DFT results

Q: What does r²SCAN0 give for Cs2LiF3 [Cmcm]?
A: The atomic volume is 21 Å³ per atom.

Q: What does DFT (r2SCAN) give for Y3MgN [Pm-3m]?
A: The intrinsic resistivity at 300 K is 143 μΩ cm.